According to r2SCAN+rVV10 with HSE06 band edges, hexagonal CdSe (0001)A with a TaB2 (10-11) overlayer (remark: this method failed a lab check: a barrier's change between two metals on one substrate) has an E_c − E_F at the interface of -0.13 eV and an E_F − E_v at the interface of 1.59 eV. According to r2SCAN+rVV10 with HSE06 band edges, a film of Ti (0001) on rock salt-structured LiF (001) has an E_c − E_F at the interface of 4.57 eV. At the r2SCAN+rVV10 with HSE06 band edges level, Ag2BaSnSe4 (010) with a Pd (111) overlayer (remark: this method failed a lab check: a barrier's change between two metals on one substrate) shows an E_c − E_F at the interface of 0.906 eV and an E_F − E_v at the interface of -0.0329 eV. According to r2SCAN+rVV10 with HSE06 band edges, Ca4Sb2O (001) with a Cu (100) overlayer (remark: this method failed a lab check: a barrier's change between two metals on one substrate) has an E_c − E_F at the interface of 0.260 eV and an E_F − E_v at the interface of 1.10 eV.